| Formula | Space group | Theory | Computed bandgap [eV] |
|---|---|---|---|
| TiNbN2 | Pmm2 | HSE06 hybrid DFT | 0.00 |
| AlTa3O9 | P-6c2 | an optimally tuned hybrid with spin-orbit coupling | 7.27 |